Computed values

* Ba2TaO3(BO3) in Cmc21: r²SCAN cell volume V 601.2 Å³, number of atoms in the cell 40, volume per atom 15.03 Å³